formula; symmetry; case; method; result
Ba5Ir2O9; P321, trigonal; -; r²SCAN; "largest squared electromechanical coupling factor for thickness-shear vibration 0.0 %; maximum e_31,f of a clamped film 0.06 C/m2; largest piezoelectric energy harvesting (PEH) figure of merit 0.03 GPa"
CaLaPdSi2; C2/m; -; r²SCAN; Fermi-level density of states 0.47 per eV per atom
Y2(CN2)NCl; Cmmm, orthorhombic; -; r²SCAN; VB1–VB2 splitting 0.45 eV
Rb6ReP4; P6_3mc, hexagonal; -; r²SCAN+rVV10; "V_zz at the Re nucleus -1.54 ×10²¹ V/m²; Re quadrupolar asymmetry parameter η_Q 0.00; Re quadrupolar coupling constant C_Q (absolute value) 72.4 MHz; highest-frequency Re NQR line 21.7 MHz"
MgHf4N5; I4/m, tetragonal; +1.5% strain along [001], no Poisson relaxation; r²SCAN; "near-Fermi-level density of states (DOS, window half-width ≈ 0.2 eV) 0.204 states/eV per atom; uniaxial stress (+ tensile, − compressive) 8.101 GPa"
Fr2TlPdF6; Fm-3m, cubic; -; r²SCAN; ΔH_f -2.2 eV atom⁻¹
Ra2FePaO6; Fm-3m; -; r²SCAN+U; "3d orbital population per Fe atom (occupied states) 5.6; centre of gravity of the occupied Fe 3d states with respect to the top of the valence band -5.70 eV; 6d orbital population per Pa atom (occupied states) 1.8; centre of gravity of the occupied Pa 6d states with respect to the top of the valence band -3.19 eV; 5f orbital population per Pa atom (occupied states) 1.6; centre of gravity of the occupied Pa 5f states with respect to the top of the valence band -1.86 eV"
CsMgPuSe3; Cmcm, orthorhombic; -; r²SCAN+rVV10 shifted to the HSE06 gap; "direct absorption onset at α = 1 μm⁻¹ 3.03 eV; calculated absorption onset energy minus bandgap 0.20 eV; direct absorption onset at α = 10 μm⁻¹ 4.07 eV; direct contribution to the absorption coefficient at 589 nm 0.00 per μm; maximum theoretical PV efficiency for a 0.5-micrometer-thick absorber (direct absorption only) 2.1 %"
MgSbTe2Br; C2/m, monoclinic; constrained to the MgSbTe2I lattice; DSH; calculated minimum vertical band gap 1.947 eV
Y2Ta4Al3C3; C2/c; -; r²SCAN; "volume magnetization μ_0M 0.045 T; Fermi-level spin polarization 0.0 %"
Mn2CuSn2; Pmma, orthorhombic; -; r²SCAN; "logarithmic volume derivative of the magnetic moment 0.90; bulk modulus B 75.1 GPa"
CaNi2PaO6; P2_1, monoclinic; -; r²SCAN+U; net spin moment μ_S from a spin-orbit calculation 1.00 μB per formula unit
KHgRhF6; Imma, orthorhombic; -; r²SCAN; "V_zz at the K nucleus -0.21 ×10²¹ V/m²; K quadrupolar coupling constant C_Q (absolute value) 0.310 MHz; highest-frequency K NQR line 0.157 MHz; V_zz at the Rh nucleus 8.21 ×10²¹ V/m²; Rh quadrupolar asymmetry parameter η_Q 0.12"
Cu2ZnO4; I4_1/amd, tetragonal; -; r²SCAN; "pressure dependence ∂ν_i/∂P of the highest-frequency vibration 2.8 cm-1/GPa; Grüneisen parameter of the highest-frequency mode 0.33; minimum mode Grüneisen parameter for frequencies at or above 50 cm-1 -0.4; incompressibility 81 GPa"
LaCuBi2; P4/nmm, tetragonal; -; r²SCAN+rVV10; total DOS at the Fermi energy calculated with SOC 0.33 per eV per atom
MgTa2Pd9; P4/mmm; -; r²SCAN; "unscreened Drude ħω_p 2.15 eV; lowest unscreened intraband plasma energy over electric-field directions 1.73 eV; energy of the lowest plasmon mode 21.22 eV; fraction of incident sunlight absorbed by an opaque specimen 41 %; T_lum (film thickness 10 nm) 10 %; width of the hyperbolic region 0.00 eV"